Computed values

[r²SCAN] monoclinic Ca₃MgN₆Np₂ in C2/m: electron density-of-states effective mass = 0.59 m₀, 300 K effective density of conduction-band states N_C = 1.1e+19 per cm³, energy offset of the next same-spin conduction band = 0.48 eV, opposite-spin CB edge relative to the overall CB minimum = 0.34 eV, effective mass (holes) = 4.5 m₀, density of states effective mass of holes = 4.6 m₀
[r2SCAN+rVV10] CsYSnBr6 in P312: electron density-of-states effective mass = 2.6 m₀, 300 K effective density of conduction-band states N_C = 1.1e+20 per cm³, ΔE to next CB = 0.15 eV, effective mass (holes) = 5.8 m₀, density of states effective mass of holes = 6.4 m₀, valence band effective density of states N_v at 300 K = 4e+20 per cm³
[r2SCAN+U] monoclinic Ba₂MoNdO₆ in C2/m: electron density-of-states effective mass = 1.8 m₀, 300 K effective density of conduction-band states N_C = 6.2e+19 per cm³, energy offset of the next same-spin conduction band = 0.18 eV, effective mass (holes) = 4.3 m₀, density of states effective mass of holes = 5.7 m₀, valence band effective density of states N_v at 300 K = 3.5e+20 per cm³
[r2SCAN+rVV10] monoclinic C₁₀H₈CdCl₄N₂ in P2₁/c: electron density-of-states effective mass = 6.3 m₀, 300 K effective density of conduction-band states N_C = 4e+20 per cm³, ΔE to next CB = 0.00 eV, effective mass (holes) = 1.9 m₀, density of states effective mass of holes = 5.2 m₀, valence band effective density of states N_v at 300 K = 2.9e+20 per cm³
[r2SCAN+rVV10] orthorhombic Bi₂Cl₇Fr in Cmmm: electron density-of-states effective mass = 0.57 m₀, 300 K effective density of conduction-band states N_C = 1.1e+19 per cm³, ΔE to next CB = 0.54 eV, effective mass (holes) = 0.53 m₀, density of states effective mass of holes = 0.79 m₀, valence band effective density of states N_v at 300 K = 1.8e+19 per cm³
[r²SCAN] BaPuO4(OH)·H2O in P-1: electron density-of-states effective mass = 8.9 m₀, 300 K effective density of conduction-band states N_C = 6.6e+20 per cm³, energy offset of the next same-spin conduction band = 0.01 eV, opposite-spin CB edge relative to the overall CB minimum = 0.04 eV, density of states effective mass of holes = 26 m₀, valence band effective density of states N_v at 300 K = 3.3e+21 per cm³
[r2SCAN+U] orthorhombic CaCr₂LaO₆ in Pmn2₁: electron density-of-states effective mass = 4.6 m₀, 300 K effective density of conduction-band states N_C = 2.5e+20 per cm³, energy offset of the next same-spin conduction band = 0.00 eV, effective mass (holes) = 8.5 m₀, density of states effective mass of holes = 11 m₀, valence band effective density of states N_v at 300 K = 8.6e+20 per cm³
[r2SCAN+U] monoclinic InO₈P₂V in C2/m: electron density-of-states effective mass = 23 m₀, 300 K effective density of conduction-band states N_C = 2.7e+21 per cm³, energy offset of the next same-spin conduction band = 1.29 eV, effective mass (holes) = 17 m₀, density of states effective mass of holes = 12 m₀, valence band effective density of states N_v at 300 K = 1.1e+21 per cm³